Calculated properties

When Cs2 I2 K2 O1 (space group #139) is calculated with r2SCAN+D3(BJ), the mean electronic relative permittivity is 2.921 and the long-wavelength refractive index (mean over directions) is 1.709.

When C18H10Br2N2O4 (space group #14) (at 1 GPa) is calculated with r2SCAN+D3(BJ) (remark: doubtful: the cell's symmetry or starting geometry may have kept it from a lower structure), the shortest distance from O to its first shell of neighbours is 1.234 Å and the longest distance from O to its first shell of neighbours is 1.255 Å.

When amorphous Fe80B8Si7P5 is calculated with r2SCAN meta-GGA (remark: a learned potential made the glass), the harmonic heat capacity (500 K) is 0.483 J/(g K) and the harmonic heat capacity (600 K) is 0.490 J/(g K).

We ran r2SCAN+rVV10 on Ca2 I6 Sn1 (space group #162) and found that its electrons per atom (filled shells, Sn 5s) is 2.0, its band centre from the valence band top (filled shells, Sn 5s) is -5.35 eV, its electrons per atom (filled shells, Sn 5p) is 1.7, its electrons per atom (filled shells, I 5p) is 5.5 and its band centre from the valence band top (filled shells, I 5p) is -2.06 eV.

We ran r2SCAN+rVV10 with HSE06 band edges on Pna21 BeSiN2(010) on P212121 Ag2SiO3(010) and found that its valence offset (film less substrate) is -0.83 eV and its conduction offset (film less substrate) is 3.65 eV.

When Bi1 Cr1 In2 S6 (space group #11) is calculated with r2SCAN+rVV10, the states at the Fermi level is 0.092 per eV per atom.

When IrZn2 (space group I4/mmm) is calculated with r2SCAN meta-GGA, the interband ε2 (3 eV) is 12 and the interband ε2 (5 eV) is 13.

When chalcopyrite AgGaSe2 (space group #122) is calculated with r2SCAN meta-GGA, the mean on site force constant (Ag) is 47 N/m, the mean on site force constant (Ga) is 148 N/m and the mean on site force constant (Se) is 130 N/m.

When C4H10N2O (space group P21/c) is calculated with r2SCAN+rVV10, the energy above hull is 53 meV/atom, the cohesive energy is 4.27 eV/atom and the density is 1.32 g/cm³.

When a-Hf0.63Zr0.37O2 is calculated with r2SCAN+rVV10 (remark: a learned potential made the glass; this method failed its lab check; its conductivities tend to be low), the Allen-Feldman thermal conductivity (600 K) is 1.07 W/(m K).

We ran PET-MAD-S 1.6 (machine-learned potential) on Al4 As6 In3 Sb1 (space group #44) and found that its energy of formation is -0.45 eV/atom.

When K3 Np1 Se6 Ti2 (space group #12) is calculated with HSE06 hybrid DFT, the theoretical band gap is 1.08 eV.